Simulation summary

r²SCAN predicts that a nearest-neighbor Ga$_\text{As}$–Si$_\text{As}$ pair in zinc-blende gallium(III) arsenide in F$\bar{4}$3m has a pair binding energy (Ga$_\text{As}^{+1}$ + Si$_\text{As}^{-1}$ → (Ga$_\text{As}$–Si$_\text{As}$)$^{0}$, positive = bound) of 0.36 eV, a pair binding energy (Ga$_\text{As}^{0}$ + Si$_\text{As}^{-1}$ → (Ga$_\text{As}$–Si$_\text{As}$)$^{-1}$, positive = bound) of 0.18 eV, a pair binding energy (Ga$_\text{As}^{-1}$ + Si$_\text{As}^{-1}$ → (Ga$_\text{As}$–Si$_\text{As}$)$^{-2}$, positive = bound) of -0.13 eV and a pair binding energy (Ga$_\text{As}^{-2}$ + Si$_\text{As}^{-1}$ → (Ga$_\text{As}$–Si$_\text{As}$)$^{-3}$, positive = bound) of -0.54 eV.
r²SCAN predicts that YAg$_{2}$Al$_{2}$ in I4/mmm has a plasma frequency of 6.17 eV, an rms Fermi velocity ⟨v_F²⟩^(1/2) of 8.07 ×10⁵ m/s, a ρλ of 10.8 ×10⁻¹⁶ Ω m², a minimum plasma energy ħω_p of 5.45 eV, a maximum plasma frequency of 6.50 eV and a ρλ product along the best axis of 9.68 ×10⁻¹⁶ Ω m².
r²SCAN predicts that Na2AcIO6 in P21/c has an electron density-of-states effective mass of 0.61 mₑ, a CB effective density of states at 300 K of 1.2e+19 per cm³, an energy of the next conduction band above the lowest one of 0.00 eV, a hole effective mass of 3.3 mₑ, a hole density-of-states effective mass of 7.1 mₑ and a valence-band effective DOS at 300 K of 4.8e+20 per cm³.
r2SCAN+U predicts that pyrochlore Dy$_{2}$V$_{2}$O$_{7}$ (remark: without LO-TO splitting) has a top zone-centre optical mode of 746 cm⁻¹.
r2SCAN+rVV10 gives 6H-CdI2 in P-3m1 a phonon free energy F$_{ph}$(50 K) of 12 meV per atom, a phonon free energy F$_{ph}$(100 K) of 2 meV per atom, a phonon free energy F$_{ph}$(200 K) of -34 meV per atom, a phonon free energy F$_{ph}$(298 K) of -83 meV per atom, a phonon free energy F$_{ph}$(600 K) of -276 meV per atom and a phonon free energy F$_{ph}$(1000 K) of -592 meV per atom.
r2SCAN+rVV10 gives Cmcm ZrGe2(010) on Aem2 Bi2TeO5(100) a shortest nearest-neighbor distance across the interface of 2.05 Å and an interface dipole (ID) of 0.42 eV.
r2SCAN+rVV10 gives Li$_{4}$MnTiTa$_{3}$S$_{9}$ in R3m a largest site-resolved magnetic moment of 3.85 μ_B, a magnetization of 0.00 T, a modulus of the electron spin polarization P(E$_{F}$) of 0.00 % and an energy gain of the FM state over the most stable alternative spin configuration of -145 meV per magnetic atom.
r²SCAN predicts that KAuF$_{6}$ (potassium hexafluoroaurate) in R$\bar{3}$m (remark: has imaginary modes; without LO-TO splitting) has a top zone-centre optical mode of 625 cm⁻¹.
CHGNet 0.3.0 (machine-learned potential) predicts that Au$_{3}$Cu$_{12}$Zn$_{10}$Ag$_{2}$ in Fmm2 (intermediate defect pair) has a pair interaction energy (negative = attractive) of -0.009 eV.
r2SCAN+rVV10 gives InAlP$_{2}$Se$_{8}$ in P222 a ΔE$_{f}$ of -0.3 eV atom⁻¹.
HSE predicts that Mg2Cd4S5Te in Cm has a theoretical band-gap energy of 1.8 eV.
r2SCAN+U predicts that Mg5CoO6 in C2/m has an elastic constant C$_{44}$ of 112 GPa, an elastic constant C$_{55}$ of 114 GPa, an elastic constant C$_{66}$ of 130 GPa, an elastic constant C$_{15}$ of 18.6 GPa, an elastic constant C$_{25}$ of -20.2 GPa and an elastic constant C$_{35}$ of 2.2 GPa.
r²SCAN gives LaRh in Cmcm an absorptive part ε$_{2}$ of the interband dielectric function averaged from 800 to 2500 nm of 38.
HSE12s gives zinc-blende beryllium sulphide a theoretical band-gap energy of 4.1 eV. When BeS (F-43m) is measured, the band gap is 5.5 eV.
r2SCAN+rVV10 gives BaAl(BO$_{3}$)F$_{2}$ (BABF) in P6$_{3}$/m a magnetic moment per atom of 0.0 μB/atom.
r2SCAN with HSE06 band edges gives Ti on Ta's site in LiTa3O8 in C2/c (site 8f at 0.24 0.09 0.75, in the growth that favours it most) a formation energy E$_{f}$ of the defect with charge +2 for a Fermi level at the top of the valence band of -0.15 eV, a formation energy E$_{f}$ of the defect with charge 0 for a Fermi level at the top of the valence band of 2.01 eV, a formation energy E$_{f}$ of the defect with charge -1 for a Fermi level at the top of the valence band of 2.92 eV and a formation energy E$_{f}$ of the defect with charge -2 for a Fermi level at the top of the valence band of 7.59 eV.